FeSn2B2O6 in C2/m by r²SCAN+U+rVV10 and HSE06 -> ε∞ 4.47, phonon contribution to the static permittivity 7.22, refractive index 2.12, optical birefringence 0.210, sub-bandgap reflectance 0.128, clamped-ion polarisability 18.1 Å³ per formula unit
kyanite (Al2SiO5) by HSE06 -> ε∞ 2.89, refractive index 1.70, optical birefringence 0.015, sub-bandgap reflectance 0.067, clamped-ion polarisability 6.78 Å³ per formula unit [experiment: refractive index 1.71 (kyanite, at 589 nm, single value listed), size of the birefringence 0.016 (kyanite, single crystal, at 589 nm, maximum birefringence)]
RhPS in Pca2_1 by HSE06 -> ε∞ 13.5, refractive index 3.67, optical birefringence 0.031, sub-bandgap reflectance 0.327, clamped-ion polarisability 8.76 Å³ per formula unit
SnPtS4 in C2/m by r²SCAN and r²SCAN+rVV10 -> ε∞ 9.14, phonon contribution to the static permittivity 3.75, refractive index 3.02, optical birefringence 0.752, sub-bandgap reflectance 0.253, clamped-ion polarisability 21.9 Å³ per formula unit
SnMnS4 in P2/m by HSE06 -> ε∞ 9.64, refractive index 3.11, optical birefringence 1.342, sub-bandgap reflectance 0.263, clamped-ion polarisability 22.4 Å³ per formula unit
AlYGeO5 in Pbam by r2SCAN -> ε∞ 3.65, phonon contribution to the static permittivity 7.78, refractive index 1.91, optical birefringence 0.054, sub-bandgap reflectance 0.098, clamped-ion polarisability 9.48 Å³ per formula unit
VSb2O5 in Pnma by r²SCAN+U and PBEsol+U -> ε∞ 4.95, phonon contribution to the static permittivity 6.18, refractive index 2.23, optical birefringence 0.138, sub-bandgap reflectance 0.144, clamped-ion polarisability 16.4 Å³ per formula unit
Ba3CoO4 in C2/c by r²SCAN+U and HSE06 (remark: has imaginary modes) -> ε∞ 3.98, refractive index 1.99, optical birefringence 0.076, sub-bandgap reflectance 0.110, clamped-ion polarisability 17.7 Å³ per formula unit, maximum polar-mode LO frequency ωLO 624 cm^-1
RbBa2HfO4F in I4/mcm by r2SCAN -> ε∞ 3.25, lowest Γ-point optical vibrational wavenumber 48 cm^-1, ω_max(Γ) with LO–TO splitting 733 cm^-1
VCuK2Se4 in Fddd by r²SCAN and r²SCAN+rVV10 -> ε∞ 5.73, phonon contribution to the static permittivity 2.84, refractive index 2.39, optical birefringence 0.469, sub-bandgap reflectance 0.169, clamped-ion polarisability 31.2 Å³ per formula unit
Cu3CdTi4O12 in Im-3 by r²SCAN and HSE06 -> ε∞ 6.01, phonon contribution to the static permittivity 225, refractive index 2.45, optical birefringence 0.000, sub-bandgap reflectance 0.177, clamped-ion polarisability 30.1 Å³ per formula unit
LaAu5S4 in P-1 by HSE06 -> ε∞ 7.94, refractive index 2.82, optical birefringence 0.199, sub-bandgap reflectance 0.227, clamped-ion polarisability 39.2 Å³ per formula unit
TaBa2O5 in Pnma by r²SCAN and HSE06 -> ε∞ 4.50, phonon contribution to the static permittivity 16.4, refractive index 2.12, optical birefringence 0.390, sub-bandgap reflectance 0.129, clamped-ion polarisability 16.5 Å³ per formula unit
NiSrC2 in Amm2 by r2SCAN -> ε∞ 10.9, phonon contribution to the static permittivity 5.17, refractive index 3.30, optical birefringence 0.856, sub-bandgap reflectance 0.287, clamped-ion polarisability 10.3 Å³ per formula unit
MgGe2O5 in P-1 by HSE06 -> ε∞ 3.42, refractive index 1.85, optical birefringence 0.059, sub-bandgap reflectance 0.089, clamped-ion polarisability 8.64 Å³ per formula unit
ZnSe2O5 in Pbcn by r2SCAN -> ε∞ 3.88, phonon contribution to the static permittivity 7.44, refractive index 1.97, optical birefringence 0.038, sub-bandgap reflectance 0.107, clamped-ion polarisability 12.6 Å³ per formula unit
BiSbS3 in Pnma by r²SCAN and r²SCAN+rVV10 -> ε∞ 11.6, phonon contribution to the static permittivity 66.0, refractive index 3.40, optical birefringence 0.666, sub-bandgap reflectance 0.298, clamped-ion polarisability 23.1 Å³ per formula unit
MgCrTiP3O12 in R3c by HSE06 -> ε∞ 3.13, refractive index 1.77, optical birefringence 0.005, sub-bandgap reflectance 0.077, clamped-ion polarisability 21.2 Å³ per formula unit
C6H4Cl2N2NiS in Pmma by r²SCAN+rVV10 and HSE06 -> ε∞ 3.37, phonon contribution to the static permittivity 0.87, refractive index 1.84, optical birefringence 0.267, sub-bandgap reflectance 0.087, clamped-ion polarisability 20.4 Å³ per formula unit
beta-K2CO3 in C2/c by HSE06 -> ε∞ 2.24, refractive index 1.50, optical birefringence 0.118, sub-bandgap reflectance 0.040, clamped-ion polarisability 6.50 Å³ per formula unit [experiment: K2CO3 (monoclinic): refractive index 1.426 (at 589 nm, lower of two listed indices)]
AlNaH4 in I4_1/a by HSE06 -> ε∞ 3.03, refractive index 1.74, optical birefringence 0.034, sub-bandgap reflectance 0.073, clamped-ion polarisability 6.54 Å³ per formula unit
FeCH3PO3·H2O in P21 by r²SCAN+rVV10 and HSE06 -> ε∞ 2.51, phonon contribution to the static permittivity 2.49, refractive index 1.58, optical birefringence 0.042, sub-bandgap reflectance 0.051, clamped-ion polarisability 9.25 Å³ per formula unit
CH3LaO7S in P4_3 by HSE06 -> ε∞ 2.70, refractive index 1.64, optical birefringence 0.018, sub-bandgap reflectance 0.059, clamped-ion polarisability 12.2 Å³ per formula unit
Sn2CaBaO6 in Pmn2_1 by HSE06 -> ε∞ 3.97, refractive index 1.99, optical birefringence 0.007, sub-bandgap reflectance 0.110, clamped-ion polarisability 15.9 Å³ per formula unit